DFT results

BaCaSc2F10 in I4/mmm by r²SCAN => V_zz(Ba) -1.15 ×10²¹ V/m², asymmetry parameter of the electric field gradient at Ba 0.00, magnitude of e²qQ/h at the Ba site 6.56 MHz, highest ν_NQR(Ba) 3.28 MHz, V_zz(Ca) 0.37 ×10²¹ V/m², asymmetry parameter of the electric field gradient at Ca 0.00